{"compound": "Np3LiRb2O12", "space_group": "R-3m", "method": "r2SCAN+SOC", "valence-band spin splitting [meV]": 0.00, "α (VB spin splitting) [eV Å]": 0.00, "conduction-electron spin splitting [meV]": 0.00, "conduction-band spin-splitting coefficient α [eV Å]": 0.00}
{"compound": "Sn2SrRb2Te4", "space_group": "C2/m", "method": "r2SCAN+SOC", "valence-band spin splitting [meV]": 0.00, "α (VB spin splitting) [eV Å]": 0.00, "conduction-electron spin splitting [meV]": 0.00, "conduction-band spin-splitting coefficient α [eV Å]": 0.00}
{"compound": "AlMgRbS3", "space_group": "Cmcm", "method": "r2SCAN+SOC", "valence-band spin splitting [meV]": 0.00, "α (VB spin splitting) [eV Å]": 0.00, "conduction-electron spin splitting [meV]": 0.00, "conduction-band spin-splitting coefficient α [eV Å]": 0.00}
{"compound": "CsRbVS3", "space_group": "C2/m", "method": "r2SCAN+SOC", "valence-band spin splitting [meV]": 0.00, "α (VB spin splitting) [eV Å]": 0.00, "conduction-electron spin splitting [meV]": 0.00, "conduction-band spin-splitting coefficient α [eV Å]": 0.00}
{"compound": "Cu2Mg2Ba3Sb4", "space_group": "P-3m1", "method": "r2SCAN+SOC", "valence-band spin splitting [meV]": 0.00, "α (VB spin splitting) [eV Å]": 0.00, "conduction-electron spin splitting [meV]": 0.00, "conduction-band spin-splitting coefficient α [eV Å]": 0.00}
{"compound": "NaSbSeS", "space_group": "R3m", "method": "r2SCAN+SOC", "valence-band spin splitting [meV]": 76, "conduction-electron spin splitting [meV]": 0.00, "conduction-band spin-splitting coefficient α [eV Å]": 0.10}
{"compound": "C14H18N2OS", "space_group": "P-1", "method": "r2SCAN+SOC", "valence-band spin splitting [meV]": 0.00, "α (VB spin splitting) [eV Å]": 0.00, "conduction-electron spin splitting [meV]": 0.00, "conduction-band spin-splitting coefficient α [eV Å]": 0.00}
{"compound": "KMgBr2Cl", "space_group": "P21/m", "method": "r2SCAN+SOC", "valence-band spin splitting [meV]": 0.00, "α (VB spin splitting) [eV Å]": 0.00, "conduction-electron spin splitting [meV]": 0.00, "conduction-band spin-splitting coefficient α [eV Å]": 0.00}
{"compound": "V3AlO9", "space_group": "C2/c", "method": "r2SCAN+SOC", "valence-band spin splitting [meV]": 0.00, "α (VB spin splitting) [eV Å]": 0.00, "conduction-electron spin splitting [meV]": 0.00, "conduction-band spin-splitting coefficient α [eV Å]": 0.00}
{"compound": "Na2AgAcCl6", "space_group": "R3", "method": "r2SCAN+SOC", "valence-band spin splitting [meV]": 7, "conduction-electron spin splitting [meV]": 0.00}
{"compound": "LiBaLaTe3", "space_group": "Cmcm", "method": "r2SCAN+SOC", "valence-band spin splitting [meV]": 0.00, "α (VB spin splitting) [eV Å]": 0.00, "conduction-electron spin splitting [meV]": 0.00, "conduction-band spin-splitting coefficient α [eV Å]": 0.00}
{"compound": "lead orthostannate", "space_group": "P4_2/mbc", "method": "r2SCAN+SOC", "valence-band spin splitting [meV]": 0.00, "α (VB spin splitting) [eV Å]": 0.00, "conduction-electron spin splitting [meV]": 0.00, "conduction-band spin-splitting coefficient α [eV Å]": 0.00}
{"compound": "stillwellite-type lead borophosphate", "method": "r2SCAN+SOC", "valence-band spin splitting [meV]": 8, "conduction-electron spin splitting [meV]": 18, "conduction-band spin-splitting coefficient α [eV Å]": 0.23}
{"compound": "Fr3Cu3Sb2", "space_group": "R-3m", "method": "r2SCAN+SOC", "valence-band spin splitting [meV]": 0.00, "α (VB spin splitting) [eV Å]": 0.00, "conduction-electron spin splitting [meV]": 0.00, "conduction-band spin-splitting coefficient α [eV Å]": 0.00}
{"compound": "K2HfAs2O8", "space_group": "P-3", "method": "r2SCAN+SOC", "valence-band spin splitting [meV]": 0.00, "α (VB spin splitting) [eV Å]": 0.00, "conduction-electron spin splitting [meV]": 0.00, "conduction-band spin-splitting coefficient α [eV Å]": 0.00}
{"compound": "Ba6P2NF3", "space_group": "C2/m", "method": "r2SCAN+SOC", "valence-band spin splitting [meV]": 0.00, "α (VB spin splitting) [eV Å]": 0.00, "conduction-electron spin splitting [meV]": 0.00, "conduction-band spin-splitting coefficient α [eV Å]": 0.00}
{"compound": "C7H4Cu2N6", "space_group": "P2_12_12_1", "method": "r2SCAN+SOC", "valence-band spin splitting [meV]": 0.00, "conduction-electron spin splitting [meV]": 0.00}
{"compound": "Ba3Zr2S7", "space_group": "Cmmm", "method": "r2SCAN+SOC", "valence-band spin splitting [meV]": 0.00, "α (VB spin splitting) [eV Å]": 0.00, "conduction-electron spin splitting [meV]": 0.00, "conduction-band spin-splitting coefficient α [eV Å]": 0.00}
{"compound": "Nb4Ti3Ba2O18", "space_group": "P2_1/c", "method": "r2SCAN+SOC", "valence-band spin splitting [meV]": 0.00, "α (VB spin splitting) [eV Å]": 0.00, "conduction-electron spin splitting [meV]": 0.00, "conduction-band spin-splitting coefficient α [eV Å]": 0.00}
{"compound": "C8H14K2O12", "space_group": "P2_1/c", "method": "r2SCAN+SOC", "valence-band spin splitting [meV]": 0.00, "α (VB spin splitting) [eV Å]": 0.00, "conduction-electron spin splitting [meV]": 0.00, "conduction-band spin-splitting coefficient α [eV Å]": 0.00}
{"compound": "Na2Pd(NO2)4", "space_group": "Pna21", "method": "r2SCAN+SOC", "valence-band spin splitting [meV]": 0.00, "conduction-electron spin splitting [meV]": 0.00}
{"compound": "C20H15BrN2OS", "space_group": "P-1", "method": "r2SCAN+SOC", "valence-band spin splitting [meV]": 0.00, "α (VB spin splitting) [eV Å]": 0.00, "conduction-electron spin splitting [meV]": 0.00, "conduction-band spin-splitting coefficient α [eV Å]": 0.00}
{"compound": "C5HBrClN3S", "space_group": "P21/c", "method": "r2SCAN+SOC", "valence-band spin splitting [meV]": 0.00, "α (VB spin splitting) [eV Å]": 0.00, "conduction-electron spin splitting [meV]": 0.00, "conduction-band spin-splitting coefficient α [eV Å]": 0.00}
{"compound": "C16H22N2O5", "space_group": "P1", "method": "r2SCAN+SOC", "valence-band spin splitting [meV]": 0.00, "conduction-electron spin splitting [meV]": 0.00}